Calculated properties

[r2SCAN meta-GGA] SrGa2B2O7 (Cmcm): modulus of rigidity = 39 GPa, tensile modulus = 103 GPa
[r2SCAN meta-GGA] Y₄RuGe₈ (Pmm2, no. 25): volume-specific absorption cross-section σ_abs/V of a small sphere in H₂O (400–700 nm) = 16 μm²/μm³, volume-specific absorption cross-section σ_abs/V of a small sphere in H₂O (700–1350 nm) = 6.7 μm²/μm³
[r2SCAN+rVV10] Re(0001)–ZnWO₄(010) interface (remark: this method failed a lab check: a work of adhesion's change between two substrates): work of separation = 1.37 J/m², W_adh (upper limit 2 × metal surface energy) = 1.37 J/m², equilibrium wetting angle θeq = 125 degrees
[r2SCAN+U] delta-Mn₂GeO₄, at 600 K: frequency at 50% cumulative lattice thermal conductivity = 95 1/cm, frequency at 90% cumulative lattice thermal conductivity = 301 1/cm
[r2SCAN + SOC] Sr₂Cu₂ZrS₅ (C2/m, no. 12), holes in the valence band (remark: The undoped crystal's own electrons and holes change the coefficient by 10 μV/K or more up to 10¹⁸ per cm³ at 300 K, up to 10¹⁹ at 600 K and up to 10²⁰ at 900 K, and the second set's often at heavier doping and lower temperature too. Those values, of which some even have their sign reversed, hang on the gap, and on giving electrons and holes the same relaxation time. r2SCAN usually makes a gap too narrow. HSE06 gives these bands a gap of 0.91 eV): maximum S²σ/τ at 300 K for abs(S) ≥ 100 μV/K = 6.5 ×10¹⁰ W/(m K² s)
[Meep, on r2SCAN+rVV10] PrAg₂Sn₂ (I4/mmm, no. 139): wire-grid extinction ratio (ER) at λ = 248 nm = 25.0 dB, TM transmittance of the wire-grid polarizer at 248 nm = 50 %
[HSE06 hybrid DFT] Zr₃Pd₂Ni₂Bi₂Sb₂ (Pm, no. 6): near-Fermi-level density of states (DOS, window half-width ≈ 0.4 eV) = 0.302 states/eV per atom
[r2SCAN meta-GGA] Cu₆AlO₈Cl (R3̄m, no. 166): occupation n_3d per Cu atom = 9.2, centre of gravity of the occupied Cu 3d states with respect to the Fermi energy = -3.28 eV, occupation n_3p per Al atom = 0.6, centre of gravity of the occupied Al 3p states with respect to the Fermi energy = -5.19 eV, occupation n_3p per Cl atom = 5.7, centre of gravity of the occupied Cl 3p states with respect to the Fermi energy = -2.82 eV
[HSE06 hybrid DFT] ZnGeO₃ (Pnma, no. 62): calculated minimum vertical gap between the valence and conduction bands = 3.97 eV
[PBE+D3] reedmergnerite (NaSi₃BO₈): elastic stiffness constant C33 = 114 GPa, elastic stiffness constant C44 = 56.2 GPa, elastic stiffness constant C66 = 36.7 GPa
[r2SCAN meta-GGA] Heusler Co₂TiSi: average second-order on-site IFC of Co atoms = 160 N/m, average second-order on-site IFC of Ti atoms = 234 N/m, average second-order on-site IFC of Si atoms = 168 N/m
[r2SCAN meta-GGA] Tl₄Al₃Si₃O₁₂F (P4̄3n, no. 218): magnetic moment per atom = 0.00 μB/atom
[r2SCAN+rVV10 with HSE06 band edges] orthorhombic MoO₃(100) deposited on hexagonal MoS₂(0001): barrier height for holes going from MoO₃ to MoS₂ = -2.30 eV, barrier height for electrons going from MoS₂ to MoO₃ = -0.544 eV
[HSE06 hybrid DFT] AlN, complex formed by a scandium substitutional on aluminum and a nitrogen-site vacancy (remark: at or just beyond a band edge in HSE06): (2-/3-) CTL above the VBM = 5.70 eV, (2-/3-) CTL below the CBM = -0.10 eV
[r2SCAN+U] Sr₂FeGaO₅ (Cmc2₁, no. 36): ratio of bulk to shear moduli (K/G) = 2.02, longitudinal elastic wave velocity (vl) = 5.63 km s⁻¹, transverse elastic wave velocity vt = 3.08 km s⁻¹, vm = 3.43 km s⁻¹, θ_Debye = 433 K, amorphous limit of the lattice thermal conductivity = 1.2 W/mK
[r2SCAN meta-GGA] Sc₂NiSi (Amm2, no. 38): ε2^inter(3 eV) = 10, ε2^inter(5 eV) = 6.8
[r2SCAN meta-GGA] V₆IrGe (Pm3̄, no. 200): V 3d PDOS at EF (states/eV/V atom) = 1.06, Ir 5d PDOS at EF (states/eV/Ir atom) = 0.35, Ge 4s PDOS at EF (states/eV/Ge atom) = 0.032, Ge 4p PDOS at EF (states/eV/Ge atom) = 0.16
[PBE0] HfSnS₂Se₂ (P3̄m1, no. 164), -1.5% biaxial strain in the (0001) plane, other dimensions held: calculated direct band gap = 2.365 eV
[r2SCAN with HSE06 band edges] Mg₃ZnS₄ (P4̄3m, no. 215), zinc on the sulfur site (remark: further charges may be stable): zero-phonon line energy E_ZPL for capture of a hole by the defect with charge +1 = 2.39 eV, Franck–Condon shift for hole capture at charge +1 = 1.00 eV, peak photon energy emitted if hole capture by the +1 charge state is radiative = 1.39 eV, emission FWHM at 300 K for hole capture in charge state +1 = 0.56 eV
[r2SCAN meta-GGA] La₂O₂(CN₂) (P3̄m1, no. 164), at 300 K: κ-weighted median phonon group velocity for transport along the least conductive direction = 2.1 km s⁻¹, median τ of heat-carrying phonons along the direction of lowest κ = 11 ps
[r2SCAN meta-GGA] ZrZnAl₂ (P4/mmm, no. 123): Fermi-level density of states = 0.23 per eV per atom
[HSE06 hybrid DFT] ScAlN₂ (P3m1, no. 156), -2.25% uniaxial strain along [11-20]: calculated band gap = 4.34 eV
[r2SCAN+D3(BJ)] 4H-Ag, -1.2% uniaxial strain along [11-20]: near-Fermi-level density of states (DOS, window half-width ≈ 0.2 eV) = 0.261 states/eV per atom, mean magnitude of the group velocity on the Fermi surface = 14.32 10⁵ m/s, uniaxial tensile stress (negative in compression) = -1.421 GPa
[GGA-PBEsol] Au₂Sn₃ (P6₃/mmc, no. 194), neutral gold-site vacancy, 40-atom cell, Sn-rich: E_form = 0.29 eV
[r2SCAN+rVV10 with HSE06 band edges] Fm-3m MgO(100) on Fm-3m SrTe(100): barrier height for holes going from MgO to SrTe = -2.35 eV, barrier height for electrons going from SrTe to MgO = 2.14 eV
[r2SCAN meta-GGA] HoCuIn (P-62m): root mean square atomic displacement (Ho, ∥ c, 298 K) = 0.085 Å, u_rms,⊥c(Ho, 298 K) = 0.086 Å, root mean square atomic displacement (Cu, ∥ c, 298 K) = 0.109 Å, u_rms,⊥c(Cu, 298 K) = 0.091 Å, root mean square atomic displacement (In, ∥ c, 298 K) = 0.095 Å, u_rms,⊥c(In, 298 K) = 0.083 Å
[GGA-PBEsol] MgHgZn₂S₄ (R3m, no. 160), -1.2% biaxial strain in the (0001) plane: volume = 21.2 A^3/atom
[GGA-PBEsol] Ba2AuP (Fm-3m): lowest optical phonon frequency at Γ (imaginary shown as negative) = 64.59 1/cm, birefringence Δn (ne − no) = 0.000
[HSE06 hybrid DFT] Cs2RbKBr4 (P2/m): calculated band gap = 5.52 eV
[r2SCAN meta-GGA] Y₆Pt₂Se₃S (C2/m, no. 12): electronic density of states N(EF) with SO coupling = 0.43 per eV per atom
[r2SCAN+rVV10] AlPS₄ (P222, no. 16): pressure derivative of the band gap = -24.2 meV/GPa, calculated volumetric deformation potential of the energy gap = 0.27 eV, calculated direct band gap deformation potential ∂Eg,dir/∂ln V = 0.81 eV, bulk modulus = 11.1 GPa
[r2SCAN+rVV10] fcc Pt(111)/tetragonal RbAgO(110) stack (remark: this method failed a lab check: work of separation): work of separation = 0.858 J/m²